Computed values

r2SCAN+U gives Co2(AsO4)(OH) [Pnnm] a largest atomic magnetic moment of 2.62 Bohr magnetons, a μ0M of 0.00 T and a FM stabilisation energy against the most favourable competing order of -12 meV per magnetic atom.
VASP (HSE06 on PBE+U geometries) gives Li–O in 4 nm of Ga24In12N36 a level position in the gap, Et − E_VBM of 0.6956 eV, an electron capture barrier height of 0.202 eV, a log10 of the Shockley–Read–Hall lifetime of -7.24 s and a log₁₀ η_IQE (J = 10 A/cm²) of 1.64 %.
r2SCAN meta-GGA predicts that LiPHF5 [P-1] has a mean atomic volume of 11 Å³/atom.
r2SCAN meta-GGA gives HfMnSi2 [Pbam] a magnetic moment of 0.0 μB per atom.